Simulation summary

sodium silicide (NaSi) [C2/c, #15]
functional: HSE06 with spin–orbit coupling
thermoelectric power of the undoped crystal at 900 K: -318 uV/K

yttrium copper magnesium telluride (YCuMgTe3) [P21/m, #11]
functional: r2SCAN with spin–orbit coupling
remark: The undoped crystal's own electrons and holes change the coefficient by 10 μV/K or more up to 10¹⁸ per cm³ at 600 K and up to 10¹⁹ at 900 K, and the second set's often at heavier doping and lower temperature too. Those values hang on the gap, and on giving electrons and holes the same relaxation time. r2SCAN usually makes a gap too narrow. HSE06 gives these bands a gap of 0.88 eV
thermoelectric power of the undoped crystal at 300 K: -28 uV/K
thermoelectric power of the undoped crystal at 600 K: -18 uV/K
thermoelectric power of the undoped crystal at 900 K: -21 uV/K

CaMg2SbAs [P3m1, #156]
functional: HSE06 with spin–orbit coupling
intrinsic Seebeck coefficient along the a axis at 900 K: -324 uV/K
thermoelectric power of the undoped crystal parallel to the c axis at 900 K: 276 uV/K

AgZn2GaSe4 [Pm]
functional: r2SCAN with spin–orbit coupling
remark: The undoped crystal's own electrons and holes change the coefficient by 10 μV/K or more up to 10¹⁹ per cm³ at 300 K, up to 10²⁰ at 600 K and up to 10²⁰ at 900 K, and the second set's often at heavier doping and lower temperature too. Those values, of which some even have their sign reversed, hang on the gap, and on giving electrons and holes the same relaxation time. r2SCAN usually makes a gap too narrow. HSE06 gives these bands a gap of 0.53 eV
S (undoped, third-best conducting axis, 300 K): -129 uV/K
S (undoped, third-best conducting axis, 600 K): -116 uV/K
S (undoped, third-best conducting axis, 900 K): -106 uV/K

famatinite Cu3SbS4 [I-42m, #121]
functional: HSE06 with spin–orbit coupling
intrinsic Seebeck coefficient along the a axis at 300 K: -292 uV/K
intrinsic Seebeck coefficient along the a axis at 600 K: -104 uV/K
intrinsic Seebeck coefficient along the a axis at 900 K: -46 uV/K
thermoelectric power of the undoped crystal parallel to the c axis at 300 K: -138 uV/K
thermoelectric power of the undoped crystal parallel to the c axis at 600 K: 60 uV/K
thermoelectric power of the undoped crystal parallel to the c axis at 900 K: 134 uV/K

Ag2CdGeTe2Se2 [C2, #5]
functional: r2SCAN with spin–orbit coupling
remark: The undoped crystal's own electrons and holes change the coefficient by 10 μV/K or more up to 10¹⁹ per cm³ at 600 K and up to 10²⁰ at 900 K, and the second set's often at heavier doping and lower temperature too. Those values, of which some even have their sign reversed, hang on the gap, and on giving electrons and holes the same relaxation time. r2SCAN usually makes a gap too narrow. HSE06 gives these bands a gap of 0.67 eV
thermoelectric power of the undoped crystal at 300 K: -320 uV/K
thermoelectric power of the undoped crystal at 600 K: -168 uV/K
thermoelectric power of the undoped crystal at 900 K: -122 uV/K

shandite-type Co3InSnS2
functional: HSE06 with spin–orbit coupling
thermoelectric power of the undoped crystal at 600 K: 362 uV/K
thermoelectric power of the undoped crystal at 900 K: 248 uV/K

Hf2InC MAX phase
functional: r2SCAN with spin–orbit coupling
remark: The undoped crystal's own electrons and holes change the coefficient by 10 μV/K or more up to 10²¹ per cm³ at 300 K, up to 10²¹ at 600 K and up to 10²¹ at 900 K, and the second set's often at heavier doping and lower temperature too. Those values hang on the overlap, and on giving electrons and holes the same relaxation time. r2SCAN can close a real gap
intrinsic Seebeck coefficient along the a axis at 300 K: 3 uV/K
intrinsic Seebeck coefficient along the a axis at 900 K: 11 uV/K
thermoelectric power of the undoped crystal parallel to the c axis at 300 K: -23 uV/K
thermoelectric power of the undoped crystal parallel to the c axis at 600 K: -32 uV/K
thermoelectric power of the undoped crystal parallel to the c axis at 900 K: -37 uV/K

Sb3AsTe6 [P21/m, #11]
functional: r2SCAN with spin–orbit coupling
remark: The undoped crystal's own electrons and holes change the coefficient by 10 μV/K or more up to 10¹⁹ per cm³ at 300 K, up to 10²⁰ at 600 K and up to 10²⁰ at 900 K, and the second set's often at heavier doping and lower temperature too. Those values, of which some even have their sign reversed, hang on the gap, and on giving electrons and holes the same relaxation time. r2SCAN usually makes a gap too narrow. HSE06 gives these bands a gap of 0.28 eV
thermoelectric power of the undoped crystal at 300 K: -151 uV/K
thermoelectric power of the undoped crystal at 600 K: -105 uV/K
thermoelectric power of the undoped crystal at 900 K: -90 uV/K

potassium palladium sulfide (K2PdS2) [Immm, #71]
functional: r2SCAN with spin–orbit coupling
remark: The undoped crystal's own electrons and holes change the coefficient by 10 μV/K or more up to 10¹⁸ per cm³ at 900 K, and the second set's often at heavier doping and lower temperature too. Those values hang on the gap, and on giving electrons and holes the same relaxation time. r2SCAN usually makes a gap too narrow. HSE06 gives these bands a gap of 2.24 eV
intrinsic Seebeck coefficient along the a axis at 900 K: -236 uV/K
intrinsic b-axis thermopower at 900 K: -662 uV/K
thermoelectric power of the undoped crystal parallel to the c axis at 900 K: 428 uV/K

yttrium magnesium indium sulfide (YMgInS4) [Imma, #74]
functional: HSE06 with spin–orbit coupling
intrinsic Seebeck coefficient along the a axis at 900 K: -676 uV/K
intrinsic b-axis thermopower at 900 K: -643 uV/K
thermoelectric power of the undoped crystal parallel to the c axis at 900 K: -635 uV/K

barium copper selenide (BaCu2Se2) [I4/mmm, #139]
functional: r2SCAN with spin–orbit coupling
remark: The undoped crystal's own electrons and holes change the coefficient by 10 μV/K or more up to 10¹⁸ per cm³ at 600 K and up to 10¹⁹ at 900 K, and the second set's often at heavier doping and lower temperature too. Those values, of which some even have their sign reversed, hang on the gap, and on giving electrons and holes the same relaxation time. r2SCAN usually makes a gap too narrow. HSE06 gives these bands a gap of 1.16 eV
thermoelectric power of the undoped crystal at 300 K: -642 uV/K
thermoelectric power of the undoped crystal at 600 K: -370 uV/K
thermoelectric power of the undoped crystal at 900 K: -251 uV/K

InSiSe3 [P-31m, #162]
functional: r2SCAN with spin–orbit coupling
thermoelectric power of the undoped crystal at 900 K: -477 uV/K

ZnInGaTe2Se2 [P1, #1]
functional: HSE06 with spin–orbit coupling
Seebeck coefficient α (undoped, direction of maximum σ, T = 900 K): -421 uV/K
900 K undoped thermopower along the axis of second-highest σ: -787 uV/K
S (undoped, third-best conducting axis, 900 K): -746 uV/K

CoAsS [P213]
functional: HSE06 with spin–orbit coupling
thermoelectric power of the undoped crystal at 900 K: 656 uV/K

CuPtAsS2 [Cmc21, #36]
functional: r2SCAN with spin–orbit coupling
remark: The undoped crystal's own electrons and holes change the coefficient by 10 μV/K or more up to 10²⁰ per cm³ at 300 K, up to 10²⁰ at 600 K and up to 10²¹ at 900 K, and the second set's often at heavier doping and lower temperature too. Those values, of which some even have their sign reversed, hang on the overlap, and on giving electrons and holes the same relaxation time. r2SCAN can close a real gap. HSE06 gives these bands a gap of 0.43 eV
thermoelectric power of the undoped crystal at 300 K: -29 uV/K
thermoelectric power of the undoped crystal at 600 K: -41 uV/K
thermoelectric power of the undoped crystal at 900 K: -42 uV/K

GeP2S6 [R3, #146]
functional: r2SCAN with spin–orbit coupling
remark: The undoped crystal's own electrons and holes change the coefficient by 10 μV/K or more up to 10¹⁸ per cm³ at 900 K, and the second set's often at heavier doping and lower temperature too. Those values hang on the gap, and on giving electrons and holes the same relaxation time. r2SCAN usually makes a gap too narrow. HSE06 gives these bands a gap of 1.79 eV
intrinsic Seebeck coefficient along the a axis at 600 K: -278 uV/K
intrinsic Seebeck coefficient along the a axis at 900 K: -97 uV/K
thermoelectric power of the undoped crystal parallel to the c axis at 600 K: -682 uV/K
thermoelectric power of the undoped crystal parallel to the c axis at 900 K: -441 uV/K

Ag2GaBSe4 [I-4, #82]
functional: r2SCAN with spin–orbit coupling
intrinsic Seebeck coefficient along the a axis at 900 K: -498 uV/K
thermoelectric power of the undoped crystal parallel to the c axis at 900 K: -625 uV/K

La4N2Te2S [C2/m, #12]
functional: r2SCAN with spin–orbit coupling
remark: The undoped crystal's own electrons and holes change the coefficient by 10 μV/K or more up to 10¹⁹ per cm³ at 900 K, and the second set's often at heavier doping and lower temperature too. Those values hang on the gap, and on giving electrons and holes the same relaxation time. r2SCAN usually makes a gap too narrow. HSE06 gives these bands a gap of 1.10 eV
Seebeck coefficient α (undoped, direction of maximum σ, T = 600 K): -633 uV/K
Seebeck coefficient α (undoped, direction of maximum σ, T = 900 K): -412 uV/K
600 K undoped thermopower along the axis of second-highest σ: 768 uV/K
900 K undoped thermopower along the axis of second-highest σ: 559 uV/K
S (undoped, third-best conducting axis, 600 K): 40 uV/K
S (undoped, third-best conducting axis, 900 K): 40 uV/K

InSbSe3 [Cmc21, #36]
functional: r2SCAN with spin–orbit coupling
remark: The undoped crystal's own electrons and holes change the coefficient by 10 μV/K or more up to 10¹⁸ per cm³ at 600 K and up to 10¹⁹ at 900 K, and the second set's often at heavier doping and lower temperature too. Those values, of which some even have their sign reversed, hang on the gap, and on giving electrons and holes the same relaxation time. r2SCAN usually makes a gap too narrow. HSE06 gives these bands a gap of 0.58 eV
thermoelectric power of the undoped crystal parallel to the c axis at 600 K: -10 uV/K
thermoelectric power of the undoped crystal parallel to the c axis at 900 K: -34 uV/K

palladium phosphide (PdP2) [C2/c, #15]
functional: r2SCAN with spin–orbit coupling
remark: The undoped crystal's own electrons and holes change the coefficient by 10 μV/K or more up to 10¹⁸ per cm³ at 600 K and up to 10¹⁹ at 900 K, and the second set's often at heavier doping and lower temperature too. Those values, of which some even have their sign reversed, hang on the gap, and on giving electrons and holes the same relaxation time. r2SCAN usually makes a gap too narrow. HSE06 gives these bands a gap of 0.99 eV
S (undoped, third-best conducting axis, 300 K): 536 uV/K
S (undoped, third-best conducting axis, 600 K): 139 uV/K
S (undoped, third-best conducting axis, 900 K): 17 uV/K

Cu2SiTe2Se [Cmc21, #36]
functional: r2SCAN with spin–orbit coupling
remark: The undoped crystal's own electrons and holes change the coefficient by 10 μV/K or more up to 10¹⁹ per cm³ at 600 K and up to 10²⁰ at 900 K, and the second set's often at heavier doping and lower temperature too. Those values, of which some even have their sign reversed, hang on the gap, and on giving electrons and holes the same relaxation time. r2SCAN usually makes a gap too narrow. HSE06 gives these bands a gap of 0.94 eV
intrinsic Seebeck coefficient along the a axis at 300 K: -63 uV/K
intrinsic Seebeck coefficient along the a axis at 600 K: -101 uV/K
intrinsic Seebeck coefficient along the a axis at 900 K: -75 uV/K
intrinsic b-axis thermopower at 300 K: -153 uV/K
intrinsic b-axis thermopower at 600 K: -98 uV/K
intrinsic b-axis thermopower at 900 K: -55 uV/K

calcium silver phosphide (CaAgP) [P-62m, #189]
functional: HSE06 with spin–orbit coupling
intrinsic Seebeck coefficient along the a axis at 300 K: -242 uV/K
intrinsic Seebeck coefficient along the a axis at 600 K: -154 uV/K
intrinsic Seebeck coefficient along the a axis at 900 K: -123 uV/K
thermoelectric power of the undoped crystal parallel to the c axis at 300 K: 41 uV/K
thermoelectric power of the undoped crystal parallel to the c axis at 600 K: 49 uV/K
thermoelectric power of the undoped crystal parallel to the c axis at 900 K: 58 uV/K

Be2SnSiP4 [I-4]
functional: HSE06 with spin–orbit coupling
thermoelectric power of the undoped crystal at 900 K: 82 uV/K

perovskite SrBiO3
functional: HSE06 with spin–orbit coupling
thermoelectric power of the undoped crystal at 600 K: -296 uV/K
thermoelectric power of the undoped crystal at 900 K: -204 uV/K

chalcopyrite AgAlTe2
functional: r2SCAN with spin–orbit coupling
intrinsic Seebeck coefficient along the a axis at 900 K: -546 uV/K
thermoelectric power of the undoped crystal parallel to the c axis at 900 K: -531 uV/K

Sr3Sc2Bi4 [C2/m]
functional: r2SCAN with spin–orbit coupling
remark: The undoped crystal's own electrons and holes change the coefficient by 10 μV/K or more up to 10¹⁸ per cm³ at 300 K, up to 10²⁰ at 600 K and up to 10²⁰ at 900 K, and the second set's often at heavier doping and lower temperature too. Those values hang on the gap, and on giving electrons and holes the same relaxation time. r2SCAN usually makes a gap too narrow
thermoelectric power of the undoped crystal at 300 K: 182 uV/K
thermoelectric power of the undoped crystal at 600 K: 145 uV/K
thermoelectric power of the undoped crystal at 900 K: 112 uV/K

calcium copper arsenide (CaCu4As2) [R-3m, #166]
functional: HSE06 with spin–orbit coupling
thermoelectric power of the undoped crystal at 300 K: -12 uV/K
thermoelectric power of the undoped crystal at 600 K: -21 uV/K
thermoelectric power of the undoped crystal at 900 K: -26 uV/K

rubidium copper sulfide (RbCu3S2) [C2/m, #12]
functional: HSE06 with spin–orbit coupling
Seebeck coefficient α (undoped, direction of maximum σ, T = 900 K): 195 uV/K
900 K undoped thermopower along the axis of second-highest σ: -907 uV/K
S (undoped, third-best conducting axis, 900 K): -796 uV/K

GeNb3S6 [P63/mcm]
functional: HSE06 with spin–orbit coupling
intrinsic Seebeck coefficient along the a axis at 300 K: 10 uV/K
intrinsic Seebeck coefficient along the a axis at 600 K: 20 uV/K
intrinsic Seebeck coefficient along the a axis at 900 K: 30 uV/K
thermoelectric power of the undoped crystal parallel to the c axis at 300 K: 18 uV/K
thermoelectric power of the undoped crystal parallel to the c axis at 600 K: 43 uV/K
thermoelectric power of the undoped crystal parallel to the c axis at 900 K: 76 uV/K

SbSeI [Pnma, #62]
functional: HSE06 with spin–orbit coupling
thermoelectric power of the undoped crystal at 900 K: -615 uV/K

intermetallic ZrTi2Ni9 [R-3m, #166]
functional: r2SCAN with spin–orbit coupling
remark: The undoped crystal's own electrons and holes change the coefficient by 10 μV/K or more up to 10²¹ per cm³ at 300 K, up to 10²¹ at 600 K and up to 10²¹ at 900 K, and the second set's often at heavier doping and lower temperature too. Those values, of which some even have their sign reversed, hang on the overlap, and on giving electrons and holes the same relaxation time. HSE06 gives these bands no gap
thermoelectric power of the undoped crystal at 300 K: -15 uV/K
thermoelectric power of the undoped crystal at 600 K: -5 uV/K
thermoelectric power of the undoped crystal at 900 K: 8 uV/K